Crystal	Symmetry	Case	Method	Solution energy of Cu relative to its pure element [eV]	ΔH_sol(Cu) at saturation [eV]	Lattice volume change per dissolved copper atom [Å³]	Solution enthalpy difference (at saturation minus from the element) [eV]
Co2Fe	P4/mmm, No. 123	dilute-limit Cu incorporation	r2SCAN	0.23	0.23	0.4	0.00
NbTaC	P3m1, No. 156	dilute-limit Cu incorporation	PBEsol	2.81	2.81	-3.7	0.00
CoScC2	Amm2, No. 38	dilute-limit Cu incorporation	r2SCAN	0.77	0.77	2.4	0.00
Ta3Zr2C3N	P3m1, No. 156	dilute-limit Cu incorporation	r2SCAN	2.69	2.69	-2.8	0.00
Nb2TaN3	P-6m2, No. 187	dilute-limit Cu incorporation	r2SCAN	2.41	2.41	-2.5	0.00
Ti2ScN3	Immm, No. 71	dilute-limit Cu incorporation	r2SCAN	1.80	1.80	1.5	0.00